P2Se6Sn [R3]; optB86b-vdW; total magnetic moment: 0.00 μB/formula unit
La2O5Pd2 [P42/m]; DFT-r2SCAN; net magnetic moment: 0.00 μB/formula unit
Fe2Mg3MnPt6 [Cmmm]; DFT (LDA) (remark: not the ground state); total magnetic moment per formula unit: 10.91 μB
ZnRu2O6 [P321]; DFT-r2SCAN; magnetic moment: 0.01 μB per formula unit
double perovskite cesium sodium iron chloride; vdW-DF3-opt2 (remark: in its own antiferromagnetic order); net moment: 0.00 μB per formula unit
AlCl11K12Mg11STe12 [P1]; r²SCAN+rVV10; magnetic moment: 0.00 μB/formula unit
CoFeSi2 [P4/mmm]; r²SCAN+SOC (remark: another spin order may be lower); magnetic moment: 1.14 μB/formula unit
CoNi4Pt3 [P4/mmm]; DFT-r2SCAN; total spin moment: 6.18 μB per formula unit